{"compound": "Ru2Ga2Cu3CaO12", "space_group": "C2/m, monoclinic", "method": "HSE06", "calculated band gap [eV]": 1.2}
{"compound": "CoNbSi", "space_group": "P4/nmm, tetragonal", "system": "(001) facet, 6.2-Å-thick slab", "method": "r²SCAN+rVV10", "density of states within about 0.2 eV of the Fermi energy [states/eV per atom]": 0.621}